Within DFT-r2SCAN, a (101)-oriented Al2Mg9Sr surface in I41/amd (half a layer of Al termination above 2 Mg) is found to have a vertical relaxation of surface aluminum (negative towards the centre of the slab) of -0.09 angstrom.
calcium selenogallate in Fddd was studied in DFT-HSE06, where its calculated lowest direct bandgap equals 3.06 eV and its calculated band gap in the presence of spin-orbit coupling equals 2.97 eV.
Within r2SCAN + spin-orbit coupling, electrons in Ge5Te4Se in C2/m (remark: The undoped crystal's own electrons and holes change the coefficient by 10 μV/K or more up to 10¹⁸ per cm³ at 300 K, up to 10¹⁹ at 600 K and up to 10²⁰ at 900 K, and the second set's often at heavier doping and lower temperature too. Those values, of which some even have their sign reversed, hang on the gap, and on giving electrons and holes the same relaxation time. r2SCAN usually makes a gap too narrow. HSE06 gives these bands a gap of 0.28 eV) is found to have a Seebeck coefficient S at T = 600 K and doping concentration 1e+18 cm⁻³ of 59 μV K⁻¹, a Seebeck coefficient S at T = 600 K and doping concentration 1e+19 cm⁻³ of -90 μV K⁻¹ and a Seebeck coefficient S at T = 600 K and doping concentration 1e+21 cm⁻³ of -106 μV K⁻¹.
Cu3MoS4 in P-42m was studied in SevenNet-0 (machine-learned potential), where its configurational energy (P-43m ordering taken as zero) equals 158.3 meV/atom.
RhCr in Pmma was studied in r2SCAN + spin-orbit coupling, where its anisotropy constant K equals 1.31 MJ/m³ and its MCA energy equals 0.22 meV per magnetic atom.
Within r2SCAN with HSE06 band edges, the C_O defect in yavapaiite-type BaGeP2O8 (on the 8j site with fractional coordinates 0.02, 0.25, 0.32) (remark: further charges may be stable) is found to have a zero-phonon transition energy for hole capture by the q = -1 defect of 3.59 eV, a Franck–Condon shift for hole capture at charge -1 of 1.30 eV, an average phonon energy for hole capture in charge state -1 of 74 meV, a lower bound on the Huang–Rhys factor S for hole capture in charge state -1 of 17.6 and a free-to-bound emission peak (radiative hole capture, initial q = -1) of 2.29 eV.
MgHg in Pm-3m was studied in DFT-r2SCAN, where its interband imaginary permittivity ε″ at 3 eV equals 8.1 and its interband imaginary permittivity ε″ at 5 eV equals 1.6.
RaCaO2 in Pnma was studied in DFT-r2SCAN, where its G-modulus equals 37 GPa and its E-modulus equals 95 GPa.
Within DFT-r2SCAN, ZnAu4Pd3 in C2/m is found to have a calculated VBM–CBM gap of 0.00 eV.
Within r2SCAN+rVV10, TaAg2TlS4 in Ama2 is found to have an electric field gradient V_zz at Tl of -8.23 ×10²¹ V/m², an EFG asymmetry parameter η at the Tl site of 0.28, an electric field gradient V_zz at Ta of -4.75 ×10²¹ V/m², an EFG asymmetry parameter η at the Ta site of 0.04, a modulus of the tantalum nuclear quadrupole coupling e²Qq/h of 364 MHz and a highest-frequency Ta NQR line of 78.1 MHz.
cesium osmiamate in Pnma was studied in DFT-r2SCAN, where its E above hull equals 112 meV/atom, its cohesive energy equals 4.76 eV per atom, its crystal density equals 5.16 g/cm³ and its energy of formation including the spin-orbit interaction equals -1.073 eV per atom.
Within DFT-r2SCAN, Zr2MnZn16 in R3m is found to have a magnetic moment per atom of 0.00 μB/atom.
Electron carriers in Nb2SrBa3O9 in P-3m1 was studied in HSE06 + spin-orbit coupling, where its peak thermoelectric power factor per relaxation time at 300 K equals 32 ×10¹⁰ W/(m K² s), its peak thermoelectric power factor per relaxation time at 600 K equals 62 ×10¹⁰ W/(m K² s) and its peak thermoelectric power factor per relaxation time at 900 K equals 83 ×10¹⁰ W/(m K² s).
ZnSrOSe in P63mc was studied in DFT-r2SCAN (remark: signs depend on the cell's orientation), where its r33^el equals 1.25 pm/V, its r51^el equals 0.16 pm/V and its r13^el equals 0.13 pm/V.
Within DFT-r2SCAN, Ni6Zn5Ge in Cmmm is found to have an interband imaginary permittivity ε″ at 3 eV of 6.6 and an interband imaginary permittivity ε″ at 5 eV of 8.5.
V on Ta's site in M-type LuTaO4 in C2/c was studied in r2SCAN with HSE06 band edges (remark: further charges may be stable), where its zero-phonon transition energy for hole capture by the q = -1 defect equals 3.42 eV, its Franck–Condon shift for hole capture at charge -1 equals 0.98 eV, its average phonon energy for hole capture in charge state -1 equals 73 meV, its lower bound on the Huang–Rhys factor S for hole capture in charge state -1 equals 13.5, its classical nonradiative hole-trapping barrier (defect charge -1 before capture) equals 1.52 eV and its free-to-bound emission peak (radiative hole capture, initial q = -1) equals 2.44 eV.